According to r2SCAN+rVV10, tetragonal RbNa2AsS4 (#121) has a field gradient Vzz (Rb) of -2.11 ×10²¹ V/m², a field gradient's asymmetry (Rb) of 0.00, a quadrupole coupling size (Rb) of 6.83 MHz, a highest NQR line (Rb) of 3.41 MHz, a field gradient Vzz (Na) of 1.40 ×10²¹ V/m² and a field gradient's asymmetry (Na) of 0.00. According to r2SCAN+rVV10 with HSE06 band edges, Pb2ZrTiO6(110) [perovskite (100)] with a monoclinic Al2O3(100) overlayer has a valence offset (film less substrate) of -0.76 eV. According to r2SCAN with hybrid band edges, amorphous B0.7Dy0.3O1.5 on a 4H-SiC substrate (remark: a learned potential made the glass; 4f levels left out) has a hole barrier of 2.578 eV. At the r2SCAN+U level, triclinic Nd2Co(SO4)2(TeO3)2 (#2) shows a bulk modulus of 46 GPa.